Calculations on hexagonal Lu$_{3}$Mn$_{2}$C$_{6}$ in P6$_{3}$/m with PBE (remark: another spin order may be lower) yield a magnetic moment of 2.04 μB/formula unit.